Calculated properties

r²SCAN predicts that the (110) surface of Ni4N (Pm-3m) (ending in half a plane of Ni over Ni2N) has a work function of 4.73 eV.
r2SCAN+D3(BJ)+SOC predicts that Mg$_6$Ga$_5$Al(001) surface (Immm, orthorhombic) (6.4 Å slab) has a work function of 3.72 eV.
r²SCAN predicts that MnCu$_4$Sn(111) surface (F-43m, cubic) (terminated by 3 Cu over Mn) has a work function of 4.84 eV.
r²SCAN gives Co$_2$SiB(001) surface (P2$_1$, monoclinic) a work function of 4.90 eV.
AM05 predicts that the (010) surface of Sr5CaZn6 (Cmmm) (8.0 Å film) has a work function of 1.29 eV.
rev-vdW-DF2 gives Ag$_4$Sn(101) surface (I4/m, tetragonal) (10.6 Å slab) (remark: doubtful) a work function of 4.43 eV.
r²SCAN predicts that the (0001) surface of Sc5Ge3 (P63/mcm) has a work function of 2.63 eV.
r²SCAN gives SrGaAl(0001) surface (P-6m2, hexagonal) (terminated by GaAl over Sr) a work function of 4.60 eV.
r²SCAN gives YRh$_3$B$_2$(0001) surface (P6/mmm, hexagonal) (terminated by YB$_2$ over 3 Rh) a work function of 2.60 eV.
r²SCAN gives Ca$_2$FeRhO$_6$(11-2) surface (P-1, triclinic) (terminated by half a plane of O over Ca$_2$FeRhO$_2$) a work function of 5.79 eV.
r²SCAN predicts that SrAu$_3$Ge(100) surface (P4/nmm, tetragonal) (terminated by 2 Au over SrAuGe) has a work function of 4.65 eV.
GGA-PBEsol predicts that YHfPt$_4$Ga$_2$(11-20) surface (P-6m2, hexagonal) (4.3 Å slab) has a work function of 4.33 eV.
r2SCAN+rVV10 gives VSiSb(100) surface (P4/nmm, tetragonal) (8.8 Å slab) a work function of 4.45 eV.
r²SCAN gives a (312)-oriented surface of ditungsten boride (W$_2$B) (I4/mcm, tetragonal) a work function of 4.57 eV.
r²SCAN gives BaMg$_5$Zn$_2$(103) surface (Immm, orthorhombic) a work function of 3.35 eV.
r²SCAN predicts that LiMg$_2$Tl(111) surface (Fm-3m, cubic) (terminated by half a plane of Li over Mg) has a work function of 2.85 eV.
GGA-PBEsol gives the (211) surface of Ac2InGe2 (P4/mbm) a work function of 3.31 eV.
r²SCAN predicts that Nb$_2$Rh$_2$GaSb(001) surface (I-42d, tetragonal) (terminated by 2 Rh over Nb$_2$GaSb) has a work function of 4.05 eV.
HSE predicts that Sc$_2$RuZn$_2$(101) surface (I4/mmm, tetragonal) (9.4 Å slab) has a work function of 3.27 eV.
r²SCAN predicts that ErReB$_4$(211) surface (Pbam, orthorhombic) has a work function of 4.23 eV.
r²SCAN predicts that Sc$_3$AlO(111) surface (Pm-3m, cubic) has a work function of 4.04 eV.
r²SCAN predicts that the (101) surface of CaLaIr2Ga (Imm2) (ending in La over 2 Ir) has a work function of 1.98 eV.
r²SCAN predicts that Cu$_3$MnS$_4$(112) surface (I-42m, tetragonal) (terminated by 0.5 S (out of 4 S) over Cu$_3$Mn) has a work function of 5.69 eV.
MS1 gives HfAuAl(11-20) surface (P-6m2, hexagonal) (8.8 Å slab) a work function of 4.55 eV.